Calculated properties

Q: What does DFT-r2SCAN give for In₂Si₅ in R3̄m?
A: The energy of formation is 0.51 eV/atom.

Task: estimate the DFT-r2SCAN result for NiSbS (nickel antimony sulfide) in Pmn2₁.
Answer: energy of formation -0.34 eV/atom